Simulation summary

Q: What does r2SCAN give for tetragonal Ge2SbTe2 [I4/mmm]?
A: The solar-weighted absorptance of a planar surface is 20 %, the −Re(ε)/Im(ε) at a wavelength of 350 nm is 2.95, the R at 350 nm is 84 %, the visible light transmission (VLT) at 10 nm film thickness is 10 %, the reflectance difference between polarizations at 350 nm is 1 points and the intermediate principal plasma energy normalized to the largest is 1.

Task: estimate the r2SCAN result for Y2Al [Pnma].
Answer: solar-weighted absorptance of a planar surface 45 %, −Re(ε)/Im(ε) at a wavelength of 300 nm 0.39, R at 300 nm 49 % and visible light transmission (VLT) at 10 nm film thickness 27 %